{"compound": "Mn3NiV8O16", "space_group": "Cm", "method": "PBE+U", "remark": "another spin order may be lower", "total magnetic moment per formula unit [μB]": 3.00}
{"compound": "FeIr5Al6", "space_group": "Cmmm", "method": "r2SCAN", "total magnetic moment per formula unit [μB]": 0.00}
{"compound": "monoclinic Os2GeP2S", "space_group": "Pm", "method": "HSE06", "total magnetic moment per formula unit [μB]": 0.00}
{"compound": "Ti6IrGa3", "space_group": "P21/m", "method": "r2SCAN", "total magnetic moment per formula unit [μB]": 0.22}
{"compound": "Zn4SCl6", "space_group": "F-43m", "method": "r²SCAN+rVV10", "total magnetic moment per formula unit [μB]": 0.00}
{"compound": "Tl2Hg3Se4", "space_group": "Pbcn", "method": "r²SCAN+rVV10", "total magnetic moment per formula unit [μB]": 0.00}
{"compound": "monoclinic MnF3", "space_group": "C2/c", "method": "r²SCAN+U", "total magnetic moment per formula unit [μB]": 4.0}
{"compound": "tetragonal U2ThSb2As3", "space_group": "P4/nmm", "method": "r2SCAN", "remark": "the magnetic order is undecided", "total magnetic moment per formula unit [μB]": 0.75}
{"compound": "orthorhombic Ta2Sr2O7", "space_group": "Cmc21", "method": "r2SCAN", "total magnetic moment per formula unit [μB]": 0.00}
{"compound": "tetragonal Ni6SiB", "space_group": "P4/mmm", "method": "r2SCAN", "remark": "the magnetic order is undecided", "total magnetic moment per formula unit [μB]": 1.37}
{"compound": "monoclinic SnSrC", "space_group": "P21/m", "method": "r2SCAN", "total magnetic moment per formula unit [μB]": 0.00}
{"compound": "LiPr2OsO6", "space_group": "P21/c", "method": "r2SCAN", "remark": "4f moments left out", "total magnetic moment per formula unit [μB]": 0.00}
{"compound": "monoclinic Zr6C3O2", "space_group": "C2/m", "method": "r2SCAN", "total magnetic moment per formula unit [μB]": 0.00}
{"compound": "PrTiO2S", "space_group": "P4/mmm", "method": "PBE", "remark": "not the ground state", "total magnetic moment per formula unit [μB]": 2.47}
{"compound": "monoclinic BeAg2SiSeS3", "space_group": "Pc", "method": "r²SCAN+rVV10", "total magnetic moment per formula unit [μB]": 0.00}
{"compound": "monoclinic Cu5Si", "space_group": "P21", "method": "r2SCAN", "total magnetic moment per formula unit [μB]": 0.00}
{"compound": "cubic In31CuP32", "space_group": "P-43m", "method": "r²SCAN+rVV10", "total magnetic moment per formula unit [μB]": 0.00}
{"compound": "cubic NiV", "space_group": "Pm-3m", "method": "MS-B86bl", "remark": "another spin order may be lower", "total magnetic moment per formula unit [μB]": 2.34}
{"compound": "LiNiP3O9", "space_group": "R3", "method": "r²SCAN+U", "remark": "the magnetic order is undecided", "total magnetic moment per formula unit [μB]": 2.00}
{"compound": "rhombohedral MnO", "space_group": "R-3m", "method": "LDA", "total magnetic moment per formula unit [μB]": 0.00}
{"compound": "cubic ScTh3N", "space_group": "Pm-3m", "method": "r2SCAN", "total magnetic moment per formula unit [μB]": 0.00}
{"compound": "rhombohedral MnZnO3", "space_group": "R3c", "method": "r²SCAN+U", "total magnetic moment per formula unit [μB]": 3.0}
{"compound": "orthorhombic NiLi5N2", "space_group": "Pmmm", "method": "r2SCAN", "remark": "the magnetic order is undecided", "total magnetic moment per formula unit [μB]": 1.00}
{"compound": "trigonal HgPbB4C16N16", "space_group": "P-3m1", "method": "HSE06+D3", "total magnetic moment per formula unit [μB]": 0.00}